First-principles data

[r2SCAN] amorphous Hf0.66Sc0.2Zr0.14O1.9 (remark: a learned potential made the glass): low-frequency dielectric constant = 19.018
[r2SCAN] amorphous Si69Zr15Y9B7 oxide (remark: a learned potential made the glass): low-frequency dielectric constant = 6.428
[r2SCAN] amorphous Al0.63Zr0.27Hf0.1O1.69 (remark: a learned potential made the glass): low-frequency dielectric constant = 13.801
[r2SCAN] amorphous silicon aluminum oxynitride (Si0.78Al0.22O0.582N0.872) (remark: a learned potential made the glass): low-frequency dielectric constant = 7.721
[r2SCAN] amorphous silicon aluminum oxynitride (Si0.88Al0.12O0.447N0.995) (remark: a learned potential made the glass): low-frequency dielectric constant = 7.902
[r2SCAN] amorphous Sb34Ge11Se55 (remark: a learned potential made the glass): low-frequency dielectric constant = 21.743
[r2SCAN] amorphous Te0.55Ge0.25Sb0.11Ag0.09 (remark: a learned potential made the glass): low-frequency dielectric constant = 34.2